Calculated properties

crystal & symmetry & functional & remark & result \\
\hline
WO3 & Pm-3m & HSE06 + spin-orbit coupling & - & thermopower S (undoped, T = 900 K) -651 uV/K \\
GaHgSbTe & R3m & HSE06 + spin-orbit coupling & - & Seebeck coefficient Sa of the undoped material at 300 K -60 uV/K; Seebeck coefficient Sa of the undoped material at 600 K -64 uV/K; Seebeck coefficient Sa of the undoped material at 900 K -72 uV/K; thermoelectric power of the undoped crystal parallel to the c axis at 300 K -63 uV/K; thermoelectric power of the undoped crystal parallel to the c axis at 600 K -67 uV/K; thermoelectric power of the undoped crystal parallel to the c axis at 900 K -54 uV/K \\
TlI-type SnS & - & r2SCAN + spin-orbit coupling & The undoped crystal's own electrons and holes change the coefficient by 10 μV/K or more up to 10¹⁸ per cm³ at 600 K and up to 10¹⁹ at 900 K, and the second set's often at heavier doping and lower temperature too. Those values hang on the gap, and on giving electrons and holes the same relaxation time. r2SCAN usually makes a gap too narrow. HSE06 gives these bands a gap of 0.55 eV & thermopower S (undoped, T = 300 K) 190 uV/K; thermopower S (undoped, T = 600 K) 99 uV/K; thermopower S (undoped, T = 900 K) 59 uV/K \\
SnSr2Se3 & Immm & r2SCAN + spin-orbit coupling & - & Seebeck coefficient Sa of the undoped material at 900 K -431 uV/K; thermoelectric power of the undoped crystal parallel to the b axis at 900 K -310 uV/K; thermoelectric power of the undoped crystal parallel to the c axis at 900 K 388 uV/K \\
SnZnAg2TeS3 & Cm & r2SCAN + spin-orbit coupling & The undoped crystal's own electrons and holes change the coefficient by 10 μV/K or more up to 10¹⁹ per cm³ at 600 K and up to 10²⁰ at 900 K, and the second set's often at heavier doping and lower temperature too. Those values, of which some even have their sign reversed, hang on the gap, and on giving electrons and holes the same relaxation time. r2SCAN usually makes a gap too narrow. HSE06 gives these bands a gap of 0.89 eV & intrinsic S(600 K) along the σ_max axis 15 uV/K; intrinsic S(900 K) along the σ_max axis 46 uV/K; 300 K undoped thermopower along the axis of second-highest σ -602 uV/K; 600 K undoped thermopower along the axis of second-highest σ -318 uV/K; 900 K undoped thermopower along the axis of second-highest σ -247 uV/K \\
GeS & P4/nmm & HSE06 + spin-orbit coupling & - & Seebeck coefficient Sa of the undoped material at 600 K 240 uV/K; Seebeck coefficient Sa of the undoped material at 900 K 207 uV/K; thermoelectric power of the undoped crystal parallel to the c axis at 600 K -327 uV/K; thermoelectric power of the undoped crystal parallel to the c axis at 900 K -342 uV/K \\
Sc2Te3 & P21/m & HSE06 + spin-orbit coupling & - & thermopower S (undoped, T = 300 K) 256 uV/K; thermopower S (undoped, T = 600 K) 122 uV/K; thermopower S (undoped, T = 900 K) 87 uV/K \\
AgBaAs & P63/mmc & HSE06 + spin-orbit coupling & - & thermopower S (undoped, T = 600 K) 149 uV/K; thermopower S (undoped, T = 900 K) 127 uV/K \\